DFT results

Formula & Space group & System & lab value & Method & Remark & Result \\
\hline
BiCuOSe & No. 129 & n-type conduction & - & HSE06 + SOC & - & Seebeck coefficient S at T = 600 K and doping concentration 1e+18 cm⁻³ -446 μV K⁻¹; Seebeck coefficient S at T = 600 K and doping concentration 1e+19 cm⁻³ -264 μV K⁻¹; Seebeck coefficient S at T = 600 K and doping concentration 1e+20 cm⁻³ -129 μV K⁻¹ \\
CB₄Cl₆O & No. 160 & - & - & rVV10 & - & E_form -0.82 eV atom⁻¹ \\
Sc₈FeSn₂ & No. 71 & - & - & r²SCAN & - & bulk resistivity times mean free path along the axis where the product is largest 34.5 ×10⁻¹⁶ Ω m²; transport spin polarisation 13 % \\
Hf₄C₃S & No. 65 & - & - & GGA-PBEsol & - & E_form -1.13 eV atom⁻¹ \\
V₄GaPN₂ & No. 187 & - & - & r²SCAN & - & second-order elastic constant C11 319 GPa; second-order elastic constant C12 102 GPa; second-order elastic constant C13 134 GPa; second-order elastic constant C33 307 GPa; second-order elastic constant C44 141 GPa \\
MgZr₄C₃ & No. 166 & - & - & r²SCAN & - & r2SCAN electron-phonon resistivity at 300 K in the lowest-resistivity direction, including any SOC correction 25.16 μΩ-cm \\
BaPdGa & No. 194 & substitutional strontium impurity at the barium site (Sr_Ba), Sr doping level: 12.5% & - & vdW-DF2 & - & density of electronic states g(E) within roughly 0.4 eV on either side of the Fermi level 0.824 states/eV per atom \\
Er₂CdS₄ spinel & - & - & optical gap 1.8 eV (spinel, approximate, optical absorption) & r²SCAN+rVV10 & 4f levels left out & calculated band gap E_g 1.54 eV \\
Y₄AlTeSe₂ & No. 10 & - & - & r²SCAN+rVV10 & - & density of states at the Fermi energy 0.38 per eV per atom \\
Heusler Pd2HfAl & Fm-3m & - & - & PET-OMat (a learned potential that was trained on PBE), at its own relaxed structure and not DFT's & - & cell volume per atom 16.6 Å³/atom \\
Bi2ZnTiMoO9 & C2 & - & - & r²SCAN+rVV10 & - & E_form -2.07 eV atom⁻¹ \\
glassy Si₀.₀₅Te₀.₅S₀.₄₅ & - & - & - & r²SCAN+rVV10 & a learned potential made the glass; this method failed its lab check; its conductivities tend to be low & κ_AF at 300 K 0.142 W/m·K; thermal diffusivity at 300 K 0.115 mm²/s \\
TiTaMoGa & No. 99 & - & - & r²SCAN & - & bulk resistivity times mean free path along the axis where the product is largest 24.1 ×10⁻¹⁶ Ω m² \\
interface between V and GaP (100) & - & - & - & r²SCAN with HSE06 band edges & this method failed a lab check: a barrier's change between two contacts on one III–V crystal; this method failed a lab check: a barrier's change between two nitrides or other such compounds on Si or Ge & n-type SBH 1.13 eV; p-type SBH 1.10 eV \\
MgZn₅Ga₆ & No. 10 & - & - & r²SCAN & - & Zn 3d electron count per atom (filled states) 10; occupied Zn 3d band center relative to the Fermi level -7.84 eV; Ga 4s electron count per atom (filled states) 1.4; occupied Ga 4s band center relative to the Fermi level -6.13 eV; Ga 4p electron count per atom (filled states) 2.6; occupied Ga 4p band center relative to the Fermi level -4.14 eV \\
Sr₄SbPO & No. 107 & p-type carriers & - & r²SCAN + SOC & - & highest power factor normalised by the relaxation time at 300 K 5.9 ×10¹⁰ W/(m K² s); highest power factor normalised by the relaxation time at 600 K 14 ×10¹⁰ W/(m K² s); highest power factor normalised by the relaxation time at 900 K 24 ×10¹⁰ W/(m K² s) \\